DFT results

P63/mmc MoTe2(0001) on Fd-3m CoCr2O4(111) by r2SCAN+rVV10 -> work of separation 0.36 J/m², shortest distance across 2.71 Å, interface dipole -0.52 eV
C₂₂H₁₈Cu₄I₄N₄S₂ (space group P1̄, No. 2) by r2SCAN+rVV10 -> energy above hull 238 meV/atom, cohesive energy 4.82 eV/atom, density 2.79 g/cm³, formation energy with spin-orbit coupling -0.019 eV/atom
Mg-Cu compound Mg₈Cu (space group I4/mmm, No. 139) by r2SCAN meta-GGA -> reflectance (450 nm) 89 %, reflectance (550 nm) 89 %, reflectance (633 nm) 88 %, reflectance (650 nm) 88 %
amorphous Al–Ti–Te–O (12.4 at.% Al, 2.5 at.% Ti, 20.5 at.% Te and 64.6 at.% O) by r2SCAN+rVV10 (remark: a learned potential made the glass; this method failed its lab check; its conductivities tend to be low) -> Allen-Feldman thermal conductivity (600 K) 0.668 W/(m K)
B19 VPt (space group Pmma), V 2p core level, reference: vanadium, in space group 229 by r2SCAN meta-GGA -> binding energy from the Fermi level 512.25 eV, binding energy shift 0.15 eV, initial state part of the shift 0.55 eV, screening part of the shift -0.40 eV
LaOS (space group I4/mmm, No. 139) by r2SCAN shifted to the HSE06 gap -> refractive index at long wavelengths 2.17, electronic permittivity 4.72, refractive index at 589 nm 2.24, birefringence at long wavelengths 0.157, birefringence at 589 nm 0.177, Abbe number 22
strontium yttrium aluminum oxide (Sr₆Y₂Al₄O₁₅) (space group C2, No. 5) by r2SCAN meta-GGA -> electron mass (along b) 0.43 m_e, electron mass (at 27° from the normal to the ab plane) 0.45 m_e, electron mass (at 27° from a) 0.48 m_e
copper indium tungsten oxide (CuInW₂O₈) (space group C2/c, No. 15), temp. 600 K by r2SCAN meta-GGA -> frequency below which heat is carried in 100 nm grains (50%) 61 cm-1, frequency below which heat is carried in 100 nm grains (90%) 400 cm-1
calcium rhodium arsenide (CaRh₄As₂) (space group P4₂/mnm, No. 136) by r2SCAN meta-GGA -> unscreened plasma energy of free electrons 4.02 eV, least unscreened plasma energy over polarisations 2.96 eV, lowest plasmon 15.99 eV, plasmonic quality −ε1/ε2 at 633 nm 0.27, sunlight absorbed by an opaque piece 38 %, daylight through a 10 nm film 20 %
cesium barium iodide (CsBa₂I₅) (space group Immm, No. 71) by r2SCAN+SOC -> r2SCAN gap with the coupling 3.28 eV
Cu2ZnSnTe3Se (space group Cm), (010) surface, ending in half a plane of CuTe over CuTe by r2SCAN+rVV10 -> work function 5.2 eV
Zr-Ta-Mn compound Zr₂Ta₈Mn₉ (space group I4/mmm, No. 139), double counting: fixed, bands: r2scan, kelvin: 600 by r2SCAN+DMFT at 600 K with a fixed double counting, paramagnetic -> paramagnet's gap by DMFT 0.0 eV, mass enhancement by DMFT 1.41, electronic heat capacity coefficient γ by DMFT, per formula unit 43.8 mJ/(mol K²), paramagnet's largest lasting local moment along one axis by DMFT 0.81 μB, largest instantaneous local moment along one axis by DMFT 2.05 μB
Er-Au-Pb compound ErAuPb (space group F4̄3m, No. 216) by r2SCAN meta-GGA -> elastic constant (C11) 128 GPa, elastic constant (C12) 62.0 GPa, elastic constant (C44) 46.4 GPa
Mg-Cd-Ag-Cu compound Mg₂Cd₃AgCu₂ (space group C222, No. 21) by HSE06 hybrid DFT -> calculated band gap 0.0 eV
C₉H₉Br₂CuN₂ (space group C2/m, No. 12) by r2SCAN+SOC (remark: The undoped crystal's own electrons and holes change the coefficient by 10 μV/K or more up to 10¹⁹ per cm³ at 300 K, up to 10²¹ at 600 K and up to 10²¹ at 900 K, and the second set's often at heavier doping and lower temperature too. Those values, of which some even have their sign reversed, hang on the gap, and on giving electrons and holes the same relaxation time. r2SCAN usually makes a gap too narrow. HSE06 gives these bands a gap of 1.19 eV; The holes are so heavy that they may hop rather than move in bands, which the calculation assumes) -> undoped Seebeck coefficient (300 K) -321 μV/K, undoped Seebeck coefficient (600 K) -159 μV/K, undoped Seebeck coefficient (900 K) -112 μV/K
Sr2NiCuSn4 (space group Amm2) by r2SCAN meta-GGA -> elastic constant (C11) 113 GPa, elastic constant (C12) 31.0 GPa, elastic constant (C13) 50.1 GPa, elastic constant (C22) 80.8 GPa, elastic constant (C23) 40.9 GPa, elastic constant (C33) 106 GPa